DFT results

When the (Hf$_\text{Zr}$ + La$_\text{Zr}$) complex in monoclinic zirconia [#14] is calculated with DFT-HSE06 (remark: shallow levels aren't counted), the highest stable charge is 2 e and the lowest stable charge is -1 e.